{"formula": "Mn2SCl2", "sg": "P-3m1", "xc": "HSE", "calculated VBM–CBM gap [eV]": 3.8}
{"formula": "Al2Sn(BO3)2F2", "sg": "I41/amd", "xc": "r²SCAN", "calculated VBM–CBM gap [eV]": 4.7}
{"formula": "teepleite (Na2[B(OH)4]Cl)", "xc": "HSE", "calculated VBM–CBM gap [eV]": 6.7}
{"formula": "AgPd6Se8", "sg": "R-3", "xc": "r²SCAN", "calculated VBM–CBM gap [eV]": 0.0}
{"formula": "C18H14FNO3S", "sg": "P-1", "xc": "HSE", "calculated VBM–CBM gap [eV]": 4.2}
{"formula": "Fr3CsBr4I4", "sg": "Amm2", "xc": "r²SCAN+SOC", "calculated VBM–CBM gap [eV]": 1.9}
{"formula": "Sr5CaAg4Zn2", "sg": "C2/m", "xc": "HSE", "calculated VBM–CBM gap [eV]": 0.0}
{"formula": "LiCoUS3", "sg": "P21/m", "xc": "HSE", "calculated VBM–CBM gap [eV]": 1.0}
{"formula": "SrPtAl2", "sg": "P21/m", "case": "on the lattice of SrFeAl2", "xc": "GGA-PBEsol", "calculated VBM–CBM gap [eV]": 0.0}
{"formula": "Ca6N2Te3", "sg": "I4/mmm", "xc": "r²SCAN+rVV10", "calculated VBM–CBM gap [eV]": 1.4}
{"formula": "CsHgScCl6", "sg": "P312", "xc": "HSE", "calculated VBM–CBM gap [eV]": 4.1}
{"formula": "K2PbCl8", "sg": "C2/m", "xc": "HSE", "calculated VBM–CBM gap [eV]": 2.8}
{"formula": "Au2AgIn", "sg": "I4/mmm", "xc": "HSE", "calculated VBM–CBM gap [eV]": 0.0}
{"formula": "CrAs2", "sg": "C2/m", "xc": "rSCAN", "calculated VBM–CBM gap [eV]": 0.0}
{"formula": "ScZrF6", "sg": "Fm-3m", "xc": "HSE", "calculated VBM–CBM gap [eV]": 0.0}
{"formula": "Li3NpSn2S6", "sg": "C2/m", "xc": "HSE", "calculated VBM–CBM gap [eV]": 0.0}
{"formula": "K4CdZnGe2", "sg": "C2/m", "xc": "HSE", "calculated VBM–CBM gap [eV]": 0.5}
{"formula": "NaMg4PAs2", "sg": "P4/mmm", "xc": "mBJ", "calculated VBM–CBM gap [eV]": 1.6}
{"formula": "LiCmCu2P2", "sg": "P-3m1", "xc": "r²SCAN", "calculated VBM–CBM gap [eV]": 0.0}
{"formula": "HfGaAs", "sg": "P4/nmm", "xc": "HSE12s", "calculated VBM–CBM gap [eV]": 0.0}
{"formula": "In15BSbAs15", "sg": "R3m", "xc": "HSEsol", "calculated VBM–CBM gap [eV]": 0.5}
{"formula": "Al4BN4Sb", "sg": "R3m", "xc": "GGA-PBEsol", "calculated VBM–CBM gap [eV]": 0.0}
{"formula": "V3C4", "sg": "Immm", "case": "on the lattice of V3B4", "xc": "MS-PBEl", "calculated VBM–CBM gap [eV]": 0.0}
{"formula": "MnH2P2O7", "sg": "C2/c", "xc": "HSE", "calculated VBM–CBM gap [eV]": 5.8}
{"formula": "AgCuCdSnSe4", "sg": "I-4", "xc": "HSE", "calculated VBM–CBM gap [eV]": 0.6}
{"formula": "ZrV2F8", "sg": "C2/m", "xc": "HSE", "calculated VBM–CBM gap [eV]": 3.0}
{"formula": "LiInTe2", "sg": "P-3m1", "case": "at 4 GPa", "xc": "PBE0+SOC", "calculated VBM–CBM gap [eV]": 1.2, "observed": "LiInTe2 (tetragonal, I-42d) at ambient pressure: band gap 1.5 eV (direct)"}
{"formula": "Cs2SbH", "sg": "I4mm", "xc": "r²SCAN+rVV10", "calculated VBM–CBM gap [eV]": 1.2}
{"formula": "ZrTiAg2Si4", "sg": "P4mm", "xc": "HSE03", "calculated VBM–CBM gap [eV]": 0.0}
{"formula": "Y4P2Cl3", "sg": "P-3m1", "xc": "vdW-DF-cx", "calculated VBM–CBM gap [eV]": 0.0}
{"formula": "Sr2Cu4GaGe3", "sg": "P-4m2", "xc": "r²SCAN", "calculated VBM–CBM gap [eV]": 0.0}
{"formula": "TiPdAs", "sg": "Pnma", "xc": "r²SCAN", "calculated VBM–CBM gap [eV]": 0.0}